First-principles data

With LDA, we obtain for monoclinic MnAsTe₃ (C2/m, monoclinic) a cell volume of 526.0 Å³, a number of atoms in the cell of 20 and a volume per atom of 26.30 Å³. With r2SCAN, we obtain for orthorhombic Hf₄C₃N (Cmmm, orthorhombic) a cell volume (Z = 2) of 195.3 Å³ and a volume per atom of 12.21 Å³. With r2SCAN, we obtain for hexagonal Ti₅Sb (P6̄2m, hexagonal) a cell volume (6 atoms) of 106.3 Å³. Calculations on orthorhombic Ca₃MgSi₂ (Pmc2₁, orthorhombic) with r²SCAN+rVV10 yield a cell volume of 299.0 Å³ and a number of formula units Z of 2. With r2SCAN, we obtain for hexagonal LaCo₄B (P6/mmm, hexagonal) a cell volume (12 atoms) of 156.0 Å³. With r2SCAN, we obtain for Sc5MgAu6 (Immm) a cell volume (24 atoms) of 459.1 Å³ and a volume per atom of 19.13 Å³. With MACE-MPA-0 (machine-learned potential), we obtain for cubic ZnSO₄ (F4̄3m, cubic) a cell volume (Z = 4) of 493.6 Å³. Calculations on monoclinic Cd₃S₂Se (C2/c, monoclinic) with PET-OMat-S (machine-learned potential) yield a cell volume (24 atoms) of 523.5 Å³ and a volume per atom of 21.81 Å³. With HSE06+D3, we obtain for rhombohedral Sb (R3̄m, rhombohedral) a cell volume (hexagonal axes) of 171.7 Å³ and a number of atoms in the cell of 6. With mBEEF, we obtain for tetragonal Ti₂ZnGa (I4/mmm, tetragonal) a cell volume of 122.2 Å³ and a number of formula units Z of 2. With r2SCAN, we obtain for monoclinic Y₅Si₂ (C2/m, monoclinic) a cell volume (Z = 2) of 431.9 Å³ and a volume per atom of 30.85 Å³. With SevenNet-0 (machine-learned potential), we obtain for cubic GaNbF₆ (Fm3̄m, cubic) a cell volume (Z = 4) of 765.4 Å³. Calculations on cubic Zr₃TiO (Pm3̄m, cubic) with SCAN yield a cell volume of 89.35 Å³, a number of formula units Z of 1 and a volume per atom of 17.87 Å³. With r²SCAN+rVV10, we obtain for L12 ScPt₃ a cell volume (Z = 1) of 62.24 Å³. With r2SCAN, we obtain for orthorhombic LaTiO₂N (I2₁2₁2₁, orthorhombic) a cell volume of 245.6 Å³, a number of atoms in the cell of 20 and a volume per atom of 12.28 Å³. Calculations on monoclinic CsIn₂PuCl₆ (C2, monoclinic) with r²SCAN+U yield a cell volume of 761.8 Å³ and a number of atoms in the cell of 20. With r2SCAN, we obtain for tetragonal InPS₄ (I4̄, tetragonal) a cell volume of 298.3 Å³, a number of formula units Z of 2 and a volume per atom of 24.85 Å³. With r2SCAN, we obtain for Ba5Mg2In (Pbam) a cell volume of 737.1 Å³ and a number of formula units Z of 2. With r2SCAN, we obtain for Li2PbF6 (P-31m) a cell volume (Z = 1) of 101.1 Å³ and a volume per atom of 11.23 Å³. With PBE, we obtain for rhombohedral GeC₄ (R3m, rhombohedral) a cell volume (hexagonal axes, Z = 6) of 246.8 Å³ and a volume per atom of 8.225 Å³. With SOGGA11, we obtain for monoclinic Li₃Y₃Pd₂PtSi₃ (Cc, monoclinic) a cell volume of 809.2 Å³ and a number of atoms in the cell of 48. Calculations on CaF2-type CoSi₂ with GFN1-xTB (tight binding) yield a cell volume of 164.2 Å³ and a number of atoms in the cell of 12. With HSE06, we obtain for trigonal RbAlBiH (P3m1, trigonal) a cell volume (4 atoms) of 113.2 Å³. Calculations on triclinic RbHSO₃ (P1̄, triclinic) with MACE-MPA-0+D3(BJ) (machine-learned potential) yield a cell volume (12 atoms) of 184.2 Å³.